DFT results

NiSi in Pmmn, orthorhombic | PW91 | unit cell volume 46.84 Å³ | number of atoms in the cell 4 | volume per atom 11.71 Å³